## Ca<sub>3</sub>Ni<sub>2</sub>Ge<sub>8</sub> (Cmmm, no. 65)
r2SCAN results
volume of the unit cell: 503.9 Å³
number of formula units Z: 2

## Sr<sub>2</sub>LaP<sub>2</sub> (P-3m1, no. 164)
optB86b-vdW results
volume of the unit cell: 175.0 Å³
number of atoms in the cell: 5

## Ni<sub>3</sub>PtZn<sub>4</sub> (I4/mmm, no. 139)
r2SCAN results
volume of the unit cell (16 atoms): 197.4 Å³
volume per atom: 12.34 Å³

## MgHgTe<sub>2</sub> (R3m, no. 160)
r2SCANh results
volume of the unit cell (hexagonal axes): 412.3 Å³
number of formula units Z: 3

## InBr3 (C2/m)
rVV10 results
volume of the unit cell: 505.7 Å³
number of formula units Z: 4

## C1 Mo2 N3 Ta1 W1 (P3m1)
PET-OMat-S (machine-learned potential) results
volume of the unit cell: 83.72 Å³
number of formula units Z: 1
volume per atom: 10.46 Å³

## CuCN (R3m, no. 160)
r2SCAN+D3(BJ)-ATM results
remark: doubtful: it relaxed to a cell whose proportions differ from the given one's by over 8%
volume of the unit cell (hexagonal axes, Z = 3): 137.7 Å³
volume per atom: 15.30 Å³

## MgZn<sub>2</sub>SiO<sub>5</sub> (P4/nmm, no. 129)
PBE results
volume of the unit cell: 196.4 Å³
number of formula units Z: 2

## B2 MgY
MEAM (force field) results
volume of the unit cell (Z = 1): 53.22 Å³

## KLuTe<sub>4</sub> (P4/nbm, no. 125)
LDA+U results
volume of the unit cell (12 atoms): 369.0 Å³

## cubic SnTe
MACE-MPA-0 (machine-learned potential) results
volume of the unit cell: 261.8 Å³
number of formula units Z: 4
volume per atom: 32.72 Å³

## Pt<sub>2</sub>Te (P6<sub>3</sub>/mmc, no. 194)
MS0 results
volume of the unit cell: 113.2 Å³
number of atoms in the cell: 6

## Au<sub>3</sub>NbSe<sub>2</sub>Te<sub>2</sub> (Cmm2, no. 35)
PBEsol results
remark: doubtful: two programs disagree under PBEsol
volume of the unit cell (Z = 2): 451.5 Å³
volume per atom: 28.22 Å³

## HfNb<sub>5</sub>B<sub>4</sub> (P4/m, no. 83)
HISS results
volume of the unit cell (10 atoms): 127.6 Å³

## Hf<sub>3</sub>Ni<sub>8</sub>Cu (R3m, no. 160)
r2SCAN results
volume of the unit cell (hexagonal axes, Z = 3): 462.6 Å³
volume per atom: 12.85 Å³

## RbBiO<sub>3</sub> (Pm-3m, no. 221)
PET-OMat-S (machine-learned potential) results
volume of the unit cell: 81.67 Å³
number of atoms in the cell: 5